compound & symmetry & functional & remark & result \\
\hline
GaSc7N8 & R-3m, no. 166 & r2SCAN & - & volume of the unit cell (hexagonal axes) 538.0 Å³; number of formula units Z 3 \\
barium tetratitanate & Pmmn, no. 59 & CHGNet 0.3.0 (machine-learned potential) & - & cell volume V (28 atoms) 359.6 Å³ \\
TiW6 & R-3m, no. 166 & vdW-DF2 & - & unit cell volume (hexagonal axes) 356.5 Å³; number of atoms in the cell 21 \\
MgLaNi4 & F-43m & r2SCAN & - & cell volume V (24 atoms) 354.2 Å³ \\
In5PAs4 & Cm, no. 8 & PET-OMat-S+D3(BJ) (machine-learned potential) & - & unit-cell volume 559.1 Å³; number of atoms in the cell 20 \\
TiVPd2Si4 & P4/mmm, no. 123 & r2SCAN & - & unit cell volume (Z = 1) 108.9 Å³ \\
Zn6S3Se2Te & P3m1, no. 156 & PBEsol & - & unit cell volume 259.6 Å³; number of atoms in the cell 12; volume per atom 21.63 Å³ \\
Cu4SnGe & P-6m2, no. 187 & r2SCAN & - & cell volume 87.12 Å³; number of atoms in the cell 6; volume per atom 14.52 Å³ \\
MgHg3ZnTe5 & R3m, no. 160 & r2SCAN+D3(BJ)-ATM & - & cell volume (hexagonal axes, 30 atoms) 997.9 Å³; volume per atom 33.26 Å³ \\
Sr6YFe(BO3)6 & R-3, no. 148 & r2SCAN+U & - & unit cell volume (hexagonal axes, 96 atoms) 1184 Å³ \\
Sc3Hf3BeGe2 & P-62m, no. 189 & PBEsol & - & unit cell volume (9 atoms) 170.8 Å³ \\
B1 sodium chloride & - & PBE & - & cell volume V (8 atoms) 185.3 Å³ \\
W2VMo & Fm-3m & HSE06 & - & unit cell volume 239.3 Å³; number of formula units Z 4 \\
Sr2IrBiO6 & P-1, no. 2 & PBEsol & not the ground state & unit cell volume 141.0 Å³; number of formula units Z 1 \\
RuW3O8 & Immm, no. 71 & r2SCAN+D3(BJ) & - & unit cell volume 262.6 Å³; number of atoms in the cell 24 \\
Nb3W & Immm & PBEsol & - & cell volume 135.8 Å³; number of formula units Z 2 \\